* Cu2Al (Cmmm): r²SCAN volume of the conventional unit cell 148.3 Å³, number of atoms in the cell 12
* Zr3BiO (Cmcm): r²SCAN cell volume 377.8 Å³, number of atoms in the cell 20
* Ni5PbAs (P4/mmm): HSE06 unit cell volume 91.98 Å³, number of atoms in the cell 7
* LiBiAs2O7 (C2): r²SCAN cell volume V (22 atoms) 293.7 Å³, volume per atom 13.35 Å³
* Sc3Rh3FeCo2Cd3 (Imm2): r²SCAN (remark: doubtful: it relaxed to a cell whose proportions differ from the given one's by over 8%) unit cell volume 387.4 Å³, number of formula units Z 2
* Mg14Sb9 (R-3m): r²SCAN+rVV10 conventional cell volume (hexagonal axes, Z = 6) 4278 Å³
* cubic perovskite BaNbO3 (Pm-3m): r²SCAN cell volume V (5 atoms) 68.87 Å³
* SrCaPd2Al6 (Amm2): PBEsol volume of the unit cell 399.0 Å³, number of formula units Z 2
* Zn6S5Se (P3m1): r²SCAN cell volume V (Z = 1) 241.0 Å³, volume per atom 20.08 Å³
* La3AuGe2 (Pnma): r²SCAN cell volume V 672.2 Å³, number of atoms in the cell 24
* MgRu2O5 (P-1): r²SCAN unit-cell volume 172.2 Å³, number of formula units Z 2, volume per atom 10.76 Å³
* NaCaPbNbO6 (F-43m): PBEsol unit cell volume (40 atoms) 539.9 Å³
* β-brass (CuZn): PET-OMat-S (machine-learned potential) unit cell volume (2 atoms) 25.92 Å³
* elpasolite Cs2NaUCl6: PBEsol unit cell volume 1276 Å³, number of formula units Z 4, volume per atom 31.90 Å³
* TaNbCH (P3m1): r²SCAN unit cell volume 44.08 Å³, number of atoms in the cell 4
* Y2OIBr (C2/m): rev-vdW-DF2 conventional cell volume (Z = 4) 543.9 Å³
* Ta5Rh (C2/m): HISS unit cell volume (Z = 2) 205.3 Å³
* FePdNi6 (P4/mmm): EAM (force field) unit cell volume 92.34 Å³, number of atoms in the cell 8
* RbNaMg2As2 (P4mm): vdW-DF2 unit-cell volume 171.0 Å³, number of formula units Z 1
* Zr4Rh3Ge (Pm): r²SCAN volume of the conventional unit cell (Z = 1) 148.3 Å³
* zinc-blende GeC (F-43m): PET-OMAD-S (machine-learned potential) cell volume 95.08 Å³, number of atoms in the cell 8
* Ga2AlN3 (P3m1): MACE-MPA-0 (machine-learned potential) cell volume V (Z = 1) 67.97 Å³, volume per atom 11.33 Å³
* MnCrB4 (P6/mmm): HSEsol (remark: doubtful) cell volume 93.84 Å³, number of formula units Z 2
* LiCr2O4 (Imma): r²SCAN cell volume V 268.2 Å³, number of formula units Z 4, volume per atom 9.580 Å³